crystal & symmetry & functional & result \\
\hline
HgTiO$_2$Cl$_2$ & Pmm2 & vdW-DF-cx & unit-cell volume (Z = 1) 111.1 Å³ \\
Ta4W5Re3C8N4 & Imm2 & r2SCAN meta-GGA & conventional cell volume (48 atoms) 500.2 Å³ \\
β-cristobalite SiO2 & I-42d & PW91 & unit cell volume 187.1 Å³; number of formula units Z 4 \\
Pb$_3$SSe$_2$ & P-3m1 & DFT-LDA & cell volume V 156.8 Å³; number of formula units Z 1 \\
FePtPdNi & Pmmm & GGA-PBE & volume of the conventional unit cell 54.60 Å³; number of atoms in the cell 4 \\
molybdenum triselenide & Pm-3m & r2SCAN meta-GGA & conventional cell volume (Z = 1) 119.1 Å³ \\
Au$_2$ZnSiTe$_4$ & I-42m & PET-OMAD-S (machine-learned potential) & volume of the conventional unit cell 463.7 Å³; number of atoms in the cell 16; volume per atom 28.98 Å³ \\
Ti$_5$CuSn$_3$ & P6$_3$/mcm & r2SCAN meta-GGA & unit cell volume 321.1 Å³; number of atoms in the cell 18 \\